Computed values

Calculations on DyNa₃Cl₆ (No. 5) with r2SCAN+rVV10 yield a unit-cell volume (20 atoms) of 514.8 Å³.
Calculations on Ca2HfH8 (P-3m1) with DFT-r2SCAN yield a unit-cell volume (Z = 1) of 97.79 Å³.
Calculations on In5Sn2 (R-3m) with r2SCAN+rVV10 yield a unit-cell volume (hexagonal axes) of 548.1 Å³ and a number of formula units Z of 3.
With vdW-DF-cx, we obtain for double perovskite tricalcium tungstate a unit-cell volume (20 atoms) of 254.8 Å³.
With r2SCAN+rVV10, we obtain for Ba₂KNH₂ (No. 164) a unit-cell volume of 138.9 Å³ and a number of atoms in the cell of 6.
With DFT-r2SCAN, we obtain for Ir6Zn3AlGa2 (Cmmm) a unit-cell volume (24 atoms) of 325.5 Å³.
Calculations on VTaMoIr (F-43m) with DFT-PBEsol yield a unit-cell volume of 238.3 Å³ and a number of formula units Z of 4.
With optB88-vdW, we obtain for TiNbO4 (Cmmm) a unit-cell volume (Z = 2) of 135.7 Å³ and a volume per atom of 11.31 Å³.
Calculations on Sc5Zr5Bi6 (Amm2) with DFT-r2SCAN yield a unit-cell volume of 775.0 Å³, a number of formula units Z of 2 and a volume per atom of 24.22 Å³.
Calculations on InCu₅Eu (No. 166) with DFT-r2SCAN yield a unit-cell volume (hexagonal axes, Z = 6) of 664.4 Å³ and a volume per atom of 15.82 Å³.
With r2SCAN+rVV10, we obtain for Bi₃In (No. 21) a unit-cell volume of 249.4 Å³ and a number of formula units Z of 2.
Calculations on Ru₅Ti₄Ge (No. 123) with DFT-r2SCAN yield a unit-cell volume (Z = 1) of 142.2 Å³.
Calculations on tetragonal lead titanium oxide (No. 99) with DFT-r2SCAN yield a unit-cell volume of 66.22 Å³ and a number of atoms in the cell of 5.
Calculations on Hf2CN (P4/nmm) with DFT-r2SCAN yield a unit-cell volume (8 atoms) of 96.49 Å³.
Calculations on Sn₄Al₄Au₈Sr₃Ba (No. 107) with MACE-MPA-0 (machine-learned potential) yield a unit-cell volume of 967.8 Å³ and a number of atoms in the cell of 40.
Calculations on PbMoTiC (No. 186) with DFT-PBEsol yield a unit-cell volume of 121.4 Å³ and a number of atoms in the cell of 8.
Calculations on Ag₂CaSiSe₄ (No. 23) with DFT-HSE06 yield a unit-cell volume of 399.1 Å³ and a number of atoms in the cell of 16.
Calculations on Np3Zr2Si4 (P21/c) with DFT-r2SCAN yield a unit-cell volume of 386.3 Å³, a number of formula units Z of 2 and a volume per atom of 21.46 Å³.
Calculations on Tl₂SbBi (No. 123) with DFT (LDA) yield a unit-cell volume of 115.4 Å³ and a number of atoms in the cell of 4.
With DFT (LDA), we obtain for Ta2AlC MAX phase (P63/mmc) a unit-cell volume (Z = 2) of 110.6 Å³ and a volume per atom of 13.83 Å³.
Calculations on AgSbSe (P21/c) with r2SCAN+rVV10 yield a unit-cell volume (Z = 4) of 310.6 Å³ and a volume per atom of 25.88 Å³.
With r2SCAN+U, we obtain for Ag2Mn3O8 (R3m) a unit-cell volume (hexagonal axes) of 469.6 Å³ and a number of formula units Z of 3.
Calculations on CuRb₂Br₃Cl (No. 38) with DFT-PBEsol (remark: not the ground state) yield a unit-cell volume (14 atoms) of 492.0 Å³ and a volume per atom of 35.14 Å³.
With DFT-r2SCAN, we obtain for Mo₂WV₂ (No. 12) a unit-cell volume (Z = 4) of 293.8 Å³.
Calculations on Ag₈ScZr (No. 83) with DFT-r2SCAN yield a unit-cell volume of 178.2 Å³ and a number of atoms in the cell of 10.
With DFT-PBEsol, we obtain for ordered Sc₀.₅Al₀.₅N (No. 123) a unit-cell volume (4 atoms) of 39.82 Å³.
Calculations on SnInLiTe₃Se (No. 1) with PET-OMAD-S (machine-learned potential) yield a unit-cell volume of 221.2 Å³ and a number of formula units Z of 1.
Calculations on PbK₂PBr (No. 65) with PET-OMAD-S (machine-learned potential) yield a unit-cell volume of 342.5 Å³, a number of formula units Z of 2 and a volume per atom of 34.25 Å³.
With DFT-r2SCAN, we obtain for Au₃Li₃H₄F₂ (No. 8) a unit-cell volume (24 atoms) of 275.9 Å³.
Calculations on CoZnP₂O₇ (No. 1) with HISS yield a unit-cell volume of 121.6 Å³ and a number of formula units Z of 1.
Calculations on scandium(III) telluride (No. 11) with r2SCAN+rVV10 yield a unit-cell volume of 300.4 Å³ and a number of atoms in the cell of 10.
With r2SCAN+D3(BJ), we obtain for K2SiH6 (P-3m1) a unit-cell volume of 106.1 Å³, a number of atoms in the cell of 9 and a volume per atom of 11.79 Å³.